DFT results

Compound	Symmetry	Theory	Remark	Result
V2P4S13	P-1	HSE06	-	electronic part of the relative permittivity (ε_el) 4.94; refractive index n 2.22; birefringence δ 0.457; reflectance R (hν < E_g) 0.144; optical polarizability 60.0 Å³ per formula unit
F6FeMg	No. 2	r²SCAN+U and HSE06	-	electronic part of the relative permittivity (ε_el) 2.57; ionic contribution to the dielectric constant 3.81; refractive index n 1.60; birefringence δ 0.095; reflectance R (hν < E_g) 0.054; optical polarizability 7.87 Å³ per formula unit
AgS3ScSr	No. 11	HSE06	-	electronic part of the relative permittivity (ε_el) 5.96; refractive index n 2.44; birefringence δ 0.189; reflectance R (hν < E_g) 0.175; optical polarizability 19.5 Å³ per formula unit
AgSO3F	P21	HSE06	-	electronic part of the relative permittivity (ε_el) 2.52; refractive index n 1.59; birefringence δ 0.068; reflectance R (hν < E_g) 0.052; optical polarizability 6.71 Å³ per formula unit
BaCaGe	No. 62	r2SCAN	-	electronic part of the relative permittivity (ε_el) 14.2; ionic contribution to the dielectric constant 15.4; refractive index n 3.77; birefringence δ 0.155; reflectance R (hν < E_g) 0.338; optical polarizability 19.5 Å³ per formula unit
Ba3Mo2O8	C2	HSE06	-	electronic part of the relative permittivity (ε_el) 3.75; refractive index n 1.94; birefringence δ 0.018; reflectance R (hν < E_g) 0.102; optical polarizability 25.1 Å³ per formula unit
BaCdSbF	P4/nmm	r²SCAN and r²SCAN+rVV10	-	electronic part of the relative permittivity (ε_el) 8.01; ionic contribution to the dielectric constant 9.38; refractive index n 2.83; birefringence δ 0.690; reflectance R (hν < E_g) 0.228; optical polarizability 17.1 Å³ per formula unit
double perovskite Cl6Cs2FeNa	No. 225	r²SCAN+U+rVV10 and HSE06	-	electronic part of the relative permittivity (ε_el) 3.02; ionic contribution to the dielectric constant 3.77; refractive index n 1.74; birefringence δ 0.000; reflectance R (hν < E_g) 0.073; optical polarizability 26.0 Å³ per formula unit
K2AgVS4	Fddd	r²SCAN and r²SCAN+rVV10	has imaginary modes	electronic part of the relative permittivity (ε_el) 4.61; ionic contribution to the dielectric constant 2.77; refractive index n 2.15; birefringence δ 0.355; reflectance R (hν < E_g) 0.133; optical polarizability 26.4 Å³ per formula unit
Ga4O7Sr	No. 15	r²SCANh	-	electronic part of the relative permittivity (ε_el) 2.99; frequency of the lowest Γ-point optical mode 76 cm-1; maximum zone-center phonon frequency with LO-TO splitting 870 cm-1
O4PrSb	No. 14	HSE06	-	electronic part of the relative permittivity (ε_el) 3.95; refractive index n 1.99; birefringence δ 0.057; reflectance R (hν < E_g) 0.109; optical polarizability 9.61 Å³ per formula unit
Bi2O2S	No. 139	r2SCAN	has imaginary modes	electronic part of the relative permittivity (ε_el) 9.75; refractive index n 3.12; birefringence δ 0.307; reflectance R (hν < E_g) 0.265; optical polarizability 15.8 Å³ per formula unit; highest LO frequency of the IR-active modes 532 cm-1